Simulation summary

- B5P2AsBiSb in P1: r2SCAN volume of the unit cell (10 atoms) 147.1 Å³
- ordered MnSe₀.₅Te₀.₅ in P6̄m2, hexagonal: MACE-MPA-0 (machine-learned potential) volume of the unit cell 87.08 Å³, number of atoms in the cell 4
- Hf2Pb2B in P-3m1: r2SCAN volume of the unit cell 114.8 Å³, number of atoms in the cell 5
- Li in Fm3̄m, cubic: PBEsol volume of the unit cell (4 atoms) 80.03 Å³
- Ge₂SeTe in R3̄m, rhombohedral: PET-OMAD-S (machine-learned potential) volume of the unit cell (hexagonal axes) 282.9 Å³, number of formula units Z 3
- AlSb in F-43m: PBE+D3(BJ) volume of the unit cell (8 atoms) 232.1 Å³
- CsAlF₄ in P4/mmm, tetragonal: PBEsol volume of the unit cell 89.55 Å³, number of formula units Z 1
- CsIF₆ in R3̄m, rhombohedral: r2SCAN (remark: doubtful: two programs disagree under PBEsol) volume of the unit cell (hexagonal axes) 486.3 Å³, number of atoms in the cell 24